Computed values

* InBiO2 [R-3m]: r2SCAN meta-GGA volume of the conventional unit cell (hexagonal axes) 201.0 Å³, number of atoms in the cell 12
* tetragonal Ni2Sn3Sr12 [I4/mmm]: r2SCAN meta-GGA volume of the conventional unit cell (Z = 2) 1266 Å³, volume per atom 37.25 Å³
* cubic Cr4NbTa [F-43m]: OFR2 volume of the conventional unit cell 322.4 Å³, number of formula units Z 4
* trigonal C4MoSi3 [P3m1]: DFT (PBE) volume of the conventional unit cell 89.09 Å³, number of atoms in the cell 8
* Zr2VCr [R-3m]: DFT (PBEsol) volume of the conventional unit cell (hexagonal axes) 414.1 Å³, number of formula units Z 6
* rhombohedral CSSc2 [R-3m]: DFT (PBEsol) volume of the conventional unit cell (hexagonal axes) 177.6 Å³, number of atoms in the cell 12, volume per atom 14.80 Å³
* monoclinic Lu2S3 [P21/m]: vdW-DF2 volume of the conventional unit cell 260.0 Å³, number of formula units Z 2
* tetragonal CaCdO2 [P4/mmm]: DFT-LDA volume of the conventional unit cell (Z = 1) 54.78 Å³
* C8H10N2O3 [Cc]: PET-OMat-S+D3(BJ) (machine-learned potential) (remark: doubtful: it relaxed to a cell whose proportions differ from the given one's by over 8%) volume of the conventional unit cell (Z = 4) 890.0 Å³
* hexagonal Au2Bi [P63/mmc]: r2SCAN meta-GGA volume of the conventional unit cell (Z = 2) 131.6 Å³, volume per atom 21.93 Å³
* orthorhombic Ag2Se3Si [Cmc21]: r2SCAN meta-GGA volume of the conventional unit cell (24 atoms) 593.8 Å³
* monoclinic Ag7Cd16Ga8NaS32 [Cm]: r2SCANh volume of the conventional unit cell (128 atoms) 3011 Å³